Simulation summary

Q: What does r2SCAN meta-GGA give for orthorhombic bismuth triborate?
A: The unit cell volume is 353.2 Å³ and the number of formula units Z is 4.

Task: estimate the DFT (PBE) result for NbAs in P63/mmc.
Answer: cell volume V (Z = 2) 70.91 Å³

Q: What does DFT (PBE) give for NdMn4Co8 in I4/mmm?
A: The unit cell volume is 322.9 Å³ and the number of atoms in the cell is 26.

Task: estimate the revPBE result for SbGa2AlN4 in P-42m.
Answer: unit-cell volume (Z = 1) 109.4 Å³

Task: estimate the DFT-LDA result for BaAl2SnO6 in P4/mmm.
Answer: unit-cell volume (Z = 1) 104.6 Å³

Task: estimate the r2SCAN meta-GGA result for KNa4Ca4(AsO4)4F in I-4.
Answer: volume of the conventional unit cell (60 atoms) 801.6 Å³

Q: What does DFT (PBE) give for CdZnSn2O6 in R3?
A: The unit cell volume (hexagonal axes) is 382.1 Å³ and the number of formula units Z is 3.

Q: What does r2SCAN+rVV10 give for TcCo3P2 in Pmn21?
A: The unit cell volume (Z = 2) is 134.5 Å³.

Q: What does HSE06 hybrid DFT give for BaHf2As2 in I4/mmm?
A: The unit cell volume (Z = 2) is 259.9 Å³.

Q: What does optB88-vdW give for Ca2BiI in R-3m?
A: The unit-cell volume (hexagonal axes, 12 atoms) is 430.2 Å³ and the volume per atom is 35.85 Å³.

Task: estimate the r2SCAN meta-GGA result for Ag2IrGa in P21/m.
Answer: volume of the conventional unit cell (48 atoms) 764.2 Å³

Task: estimate the r2SCAN meta-GGA result for Co3Ni in R-3m.
Answer: conventional cell volume (hexagonal axes) 128.0 Å³ and number of formula units Z 3

Task: estimate the DFT (PBEsol) result for CaZnGa in P-6m2.
Answer: unit cell volume 61.29 Å³, number of atoms in the cell 3 and volume per atom 20.43 Å³

Task: estimate the HSE06 hybrid DFT result for YIr3AlB in P63/mmc.
Answer: cell volume V (Z = 2) 181.4 Å³

Q: What does r2SCAN meta-GGA give for MnCoIrSi in P4/nmm?
A: The volume of the unit cell is 97.52 Å³ and the number of formula units Z is 2.

Q: What does DFT (PBEsol) give for zinc germanium nitride in P3m1?
A: The volume of the conventional unit cell (4 atoms) is 46.20 Å³.